Calculated properties

r2SCAN+rVV10 gives ScSbSTe2 in R3m a unit cell volume (hexagonal axes) of 414.6 Å³, a number of atoms in the cell of 15 and a volume per atom of 27.64 Å³.
r2SCAN gives Y4CuTe3 in Cmcm a unit cell volume of 878.7 Å³, a number of atoms in the cell of 32 and a volume per atom of 27.46 Å³.
r2SCAN predicts that orthorhombic Ti2MnNiN4 in Pmmn has a unit cell volume (Z = 2) of 170.9 Å³.
r2SCAN predicts that orthorhombic CmRhAl in Pnma has a unit cell volume (12 atoms) of 234.6 Å³.
r2SCAN gives monoclinic NaHSe in Cc a unit cell volume of 300.1 Å³, a number of atoms in the cell of 12 and a volume per atom of 25.01 Å³.
PBEsol gives Rb2Li2HfTe4 in C2/m a unit cell volume (Z = 2) of 546.9 Å³.
B1WC gives tetragonal MgSr4O5 in I4/m a unit cell volume (20 atoms) of 306.7 Å³ and a volume per atom of 15.34 Å³.
PBEsol predicts that tetragonal SnCd3S2Te2 in P4/mmm has a unit cell volume (8 atoms) of 196.5 Å³ and a volume per atom of 24.56 Å³.